Computed values

1. triclinic NiV₂O₆: HSE06 highest zone-centre vibrational wavenumber from HSE06, excluding the LO shift 1063 cm-1, absolute Raman efficiency of the dominant line above 50 cm⁻¹ at the HSE06 level 717.1 10⁻⁹ per cm and steradian, total Raman dS/dΩ (HSE06, non-LO modes with ω > 50 cm⁻¹) 3618.3 10⁻⁹ per cm and steradian, integrated intensity of the strongest Raman mode normalized to the total spectral area, calculated with HSE06 20 %
2. Cu₂ZnNiO₄ [C2/m]: HSE06 highest zone-centre vibrational wavenumber from HSE06, excluding the LO shift 616 cm-1, IR intensity of the strongest mode (HSE06) 1533 km/mol per formula unit, summed intensity of all IR-active modes per unit volume with the HSE06 hybrid functional 56.65 km/mol per Å³, HSE06 intensity of the strongest IR band as a share of the total IR intensity 35 %, strongest IR-active phonon frequency from the HSE06 hybrid functional 443 cm-1